Calculated properties

r²SCAN gives AuSc6Se3S2 [C2/m, monoclinic] a modulus of elasticity in shear of 49.7 GPa, a Young modulus of 125 GPa, a Poisson ratio of 0.26, a mass density of 5.38 g/cm^3, a bulk modulus −V(∂P/∂V) of 86.0 GPa and an elastic anisotropy index Aᵁ of 0.82.
r²SCAN predicts that KCuZrS3 [Cmcm] has a modulus of elasticity in shear of 27.6 GPa, a Young modulus of 68.4 GPa, a Poisson ratio of 0.24, a mass density of 3.71 g/cm^3, a bulk modulus −V(∂P/∂V) of 39.3 GPa and an elastic anisotropy index Aᵁ of 2.4.
LDA gives VNiP [Pnma, orthorhombic] a modulus of elasticity in shear of 111 GPa and a Young modulus of 291 GPa.
r²SCAN predicts that TmNbO4 [C2/c] has a modulus of elasticity in shear of 66.9 GPa, a Young modulus of 177 GPa, a Poisson ratio of 0.32, a mass density of 7.61 g/cm^3, a bulk modulus −V(∂P/∂V) of 161 GPa and an elastic anisotropy index Aᵁ of 0.89.
r²SCAN gives BeWN2 [P63mc] a modulus of elasticity in shear of 195 GPa and a Young modulus of 483 GPa.
r²SCAN predicts that Hf4GeSi [I422, tetragonal] has a modulus of elasticity in shear of 105 GPa, a Young modulus of 254 GPa, a Poisson ratio of 0.21, a mass density of 12 g/cm^3, a bulk modulus −V(∂P/∂V) of 144 GPa and an elastic anisotropy index Aᵁ of 0.09.
r2SCAN+U gives K5Fe7O13 [F23] a modulus of elasticity in shear of 12 GPa and a Young modulus of 31 GPa.
r²SCAN predicts that TiTaSe [P4/nmm] has a modulus of elasticity in shear of 37 GPa and a Young modulus of 91 GPa.
r²SCAN predicts that YCuP [P-6m2] has a modulus of elasticity in shear of 80.6 GPa, a Young modulus of 197 GPa, a Poisson ratio of 0.22, a mass density of 5.79 g/cm^3, a bulk modulus −V(∂P/∂V) of 114 GPa and an elastic anisotropy index Aᵁ of 0.08.
r²SCAN predicts that Ti3Rh2 [I4/mmm, tetragonal] has a modulus of elasticity in shear of 60 GPa and a Young modulus of 161 GPa.
r2SCAN+rVV10 predicts that TcC4H6S4 [C2/m, monoclinic] has a modulus of elasticity in shear of 6.1 GPa, a Young modulus of 16.0 GPa, a Poisson ratio of 0.31, a mass density of 2.41 g/cm^3, a bulk modulus −V(∂P/∂V) of 13.3 GPa and an elastic anisotropy index Aᵁ of 2.4.
r²SCAN gives Sc8GaS4 [I4/m, tetragonal] a modulus of elasticity in shear of 47 GPa and a Young modulus of 118 GPa.
r²SCAN predicts that Mg2Ti [P-3m1, trigonal] has a modulus of elasticity in shear of 29.4 GPa, a Young modulus of 75.5 GPa, a Poisson ratio of 0.28, a mass density of 2.62 g/cm^3, a bulk modulus −V(∂P/∂V) of 57.3 GPa and an elastic anisotropy index Aᵁ of 1.6.
r²SCAN gives Co3Pd [P4/nmm] a modulus of elasticity in shear of 61 GPa and a Young modulus of 164 GPa.
r²SCAN gives La3FeZn [C2/m, monoclinic] a modulus of elasticity in shear of 11.8 GPa, a Young modulus of 31.4 GPa, a Poisson ratio of 0.34, a mass density of 6.30 g/cm^3, a bulk modulus −V(∂P/∂V) of 31.2 GPa and an elastic anisotropy index Aᵁ of 0.56.
r²SCAN predicts that Y3Ru2Ir [P4/mmm] has a modulus of elasticity in shear of 53.8 GPa, a Young modulus of 141 GPa, a Poisson ratio of 0.31, a mass density of 9.33 g/cm^3, a bulk modulus −V(∂P/∂V) of 127 GPa and an elastic anisotropy index Aᵁ of 0.14.
r²SCAN predicts that CoZnIn2 [P42/mnm, tetragonal] has a modulus of elasticity in shear of 51 GPa and a Young modulus of 130 GPa.
r2SCAN+rVV10 gives CaCo [R-3m] a modulus of elasticity in shear of 16.5 GPa, a Young modulus of 43.1 GPa, a Poisson ratio of 0.30, a mass density of 3.32 g/cm^3, a bulk modulus −V(∂P/∂V) of 34.0 GPa and an elastic anisotropy index Aᵁ of 3.2.
r²SCAN gives Zr4CoGe3 [Pm, monoclinic] a modulus of elasticity in shear of 73.2 GPa, a Young modulus of 185 GPa, a Poisson ratio of 0.27, a mass density of 7.22 g/cm^3, a bulk modulus −V(∂P/∂V) of 133 GPa and an elastic anisotropy index Aᵁ of 0.56.
r²SCAN gives Ti4NbN4 [I4/m, tetragonal] a modulus of elasticity in shear of 154 GPa and a Young modulus of 388 GPa.
r2SCAN+rVV10 predicts that Na3AsSe3 [P213] has a modulus of elasticity in shear of 12.6 GPa, a Young modulus of 32.1 GPa, a Poisson ratio of 0.27, a mass density of 3.69 g/cm^3, a bulk modulus −V(∂P/∂V) of 23.2 GPa and an elastic anisotropy index Aᵁ of 0.01.
r2SCAN+rVV10 gives Y4SnTe2Se [P2/m, monoclinic] a modulus of elasticity in shear of 39.6 GPa, a Young modulus of 99.3 GPa, a Poisson ratio of 0.25, a mass density of 5.99 g/cm^3, a bulk modulus −V(∂P/∂V) of 67.0 GPa and an elastic anisotropy index Aᵁ of 1.5.
r2SCAN+rVV10 gives Cs4CdBi2 [R-3m] a modulus of elasticity in shear of 3.8 GPa, a Young modulus of 10.2 GPa, a Poisson ratio of 0.34, a mass density of 4.47 g/cm^3, a bulk modulus −V(∂P/∂V) of 10.4 GPa and an elastic anisotropy index Aᵁ of 1.5.
r2SCAN+rVV10 predicts that CaPb2 [I41/amd, tetragonal] has a modulus of elasticity in shear of 18 GPa and a Young modulus of 47 GPa.